Ce₃Rh₃Si₂ [Pnma] by DFT-r2SCAN -> Vzz(Si) -1.75 ×10²¹ V/m², asymmetry parameter of the electric field gradient at Si 0.95
Hf₃Cu [Pm3̄n] by DFT-r2SCAN -> Vzz(Hf) 31.0 ×10²¹ V/m², asymmetry parameter of the electric field gradient at Hf 0.00, magnitude of the Hf quadrupole coupling constant 2524 MHz, highest zero-field quadrupole resonance frequency of the Hf nuclei 541 MHz, Vzz(Cu) 0.00 ×10²¹ V/m²
ScGeSe [P4/nmm] by DFT-r2SCAN -> Vzz(Sc) 0.88 ×10²¹ V/m², asymmetry parameter of the electric field gradient at Sc 0.00, magnitude of the Sc quadrupole coupling constant 4.67 MHz, highest zero-field quadrupole resonance frequency of the Sc nuclei 1.00 MHz, Vzz(Ge) -11.7 ×10²¹ V/m², asymmetry parameter of the electric field gradient at Ge 0.00
HfRuGa [P6̄2m] by DFT-r2SCAN -> Vzz(Hf) 9.19 ×10²¹ V/m², asymmetry parameter of the electric field gradient at Hf 0.44, magnitude of the Hf quadrupole coupling constant 749 MHz, highest zero-field quadrupole resonance frequency of the Hf nuclei 157 MHz, Vzz(Ru) 7.55 ×10²¹ V/m², asymmetry parameter of the electric field gradient at Ru 0.07
KCu₄AsS₄ [P2₁] by DFT-r2SCAN -> Vzz(K) -1.34 ×10²¹ V/m², asymmetry parameter of the electric field gradient at K 0.99, magnitude of the K quadrupole coupling constant 1.96 MHz, highest zero-field quadrupole resonance frequency of the K nuclei 1.13 MHz, Vzz(As) -17.2 ×10²¹ V/m², asymmetry parameter of the electric field gradient at As 0.21
La₂SeSF₂ [P4mm] by DFT-r2SCAN -> Vzz(F) 0.65 ×10²¹ V/m², asymmetry parameter of the electric field gradient at F 0.18
Cu₅Sn₂S₇ [C2] by DFT-r2SCAN -> Vzz(Sn) 9.14 ×10²¹ V/m², asymmetry parameter of the electric field gradient at Sn 0.05
Tl₂MnBr₄Cl [P4/mmm] by r²SCAN+U+rVV10 -> Vzz(Tl) -4.33 ×10²¹ V/m², asymmetry parameter of the electric field gradient at Tl 0.55, Vzz(Br) 25.4 ×10²¹ V/m², asymmetry parameter of the electric field gradient at Br 0.14, magnitude of the Br quadrupole coupling constant 190 MHz, highest zero-field quadrupole resonance frequency of the Br nuclei 95.1 MHz
Y₃Cu₄Zn₂ [Amm2] by DFT-r2SCAN -> Vzz(Zn) -0.68 ×10²¹ V/m², asymmetry parameter of the electric field gradient at Zn 0.04, magnitude of the Zn quadrupole coupling constant 2.00 MHz, highest zero-field quadrupole resonance frequency of the Zn nuclei 0.601 MHz
Y₂Co₂Zn₁₅ [R3̄m] by DFT-r2SCAN -> Vzz(Y) -0.96 ×10²¹ V/m², asymmetry parameter of the electric field gradient at Y 0.10, Vzz(Co) 0.54 ×10²¹ V/m², asymmetry parameter of the electric field gradient at Co 0.27, magnitude of the Co quadrupole coupling constant 5.45 MHz, highest zero-field quadrupole resonance frequency of the Co nuclei 1.16 MHz
MnPdAuZn [I-4m2] by DFT-r2SCAN -> Vzz(Zn) -1.28 ×10²¹ V/m², asymmetry parameter of the electric field gradient at Zn 0.00, magnitude of the Zn quadrupole coupling constant 3.79 MHz, highest zero-field quadrupole resonance frequency of the Zn nuclei 1.14 MHz
BiZr4N2S [P-6m2] by DFT-r2SCAN -> Vzz(Bi) -33.9 ×10²¹ V/m², asymmetry parameter of the electric field gradient at Bi 0.00, magnitude of the Bi quadrupole coupling constant 346 MHz, highest zero-field quadrupole resonance frequency of the Bi nuclei 57.6 MHz, Vzz(N) -0.10 ×10²¹ V/m², asymmetry parameter of the electric field gradient at N 0.00